Simulation summary

formula & space group & theory & spin magnetic moment of Mn [Bohr magnetons] & measured \\
\hline
BaMnO3 & P63mc & MS2 & 2.26 & BaMnO3 (hexagonal, P63/mmc): ordered moment = 3 μB (for Mn, 1.8 K) \\
pyrite-type MnS2 & - & PBE0 & 4.43 & ordered moment = 5 μB (pyrite, for Mn) \\
2-MnP4 & P-1, #2 & revTPSS & 0.00 & - \\